Computed values

Q: What does r2SCAN+SOC give for Al1 Hf1 Si1 (Fdd2, No. 43)?
A: The cell volume V is 411.8 Å³ and the number of atoms in the cell is 24.

Q: What does r2SCAN+rVV10 give for Ba1 Ca1 Ge2 Zn2 (Imm2, No. 44)?
A: The volume of the unit cell is 588.4 Å³ and the number of formula units Z is 4.